Calculated properties

Q: What does DFT (r2SCAN) give for AgPt(SO4)2 (space group C2/m)?
A: The modulus of elasticity in shear is 21.3 GPa, the Young's modulus of elasticity is 56.0 GPa, the Poisson ratio is 0.31, the density is 5.21 g/cc, the inverse volume compressibility is 39.6 GPa and the universal anisotropy is 2.8.